Computed values

Compound & Symmetry & Theory & Result \\
\hline
Zr3V3SiAs2 & P-62m & PBEsol & wavenumber of the lowest-lying optical phonon at the Brillouin zone centre (negative if imaginary) 141.3 cm⁻¹ \\
In2Sn(101) surface & C2/m & r2SCAN+rVV10 & work function φ 4.02 eV \\
Cs4KVWO4F8 & Pmm2 & r2SCAN & ΔH_f -2.90 eV/atom \\
Rb2NaAsF6 & Fm-3m & r2SCAN & formation energy relative to the convex hull 47 meV atom⁻¹; cohesive energy (E_coh) 3.76 eV/atom; mass density 3.96 g/cc \\